Formula; Space group; Theory; Result
orthorhombic SrPd3O6; Cmmm, no. 65; r²SCAN; ρλ along the worst axis 690 ×10⁻¹⁶ Ω m²
monoclinic MnSeS; C2/m, no. 12; r2SCAN+rVV10; "ρλ along the worst axis 217 ×10⁻¹⁶ Ω m²; transport spin polarisation 94 %"
monoclinic AuSb2As; Cm, no. 8; r²SCAN; ρλ along the worst axis 16.2 ×10⁻¹⁶ Ω m²
orthorhombic Mg3Ag3Zn2; Immm, no. 71; r²SCAN; ρλ along the worst axis 11.7 ×10⁻¹⁶ Ω m²
tetragonal LaPd6Te2; I4mm, no. 107; r²SCAN; ρλ along the worst axis 36.1 ×10⁻¹⁶ Ω m²
PdCu5Al6; Cmmm; r²SCAN; ρλ along the worst axis 17.7 ×10⁻¹⁶ Ω m²
rhombohedral ordered Nb3In0.5Ga0.5; R-3, no. 148; r²SCAN; ρλ along the worst axis 10.9 ×10⁻¹⁶ Ω m²
orthorhombic La2Ir3Al5; Ibam, no. 72; r²SCAN; ρλ along the worst axis 32.3 ×10⁻¹⁶ Ω m²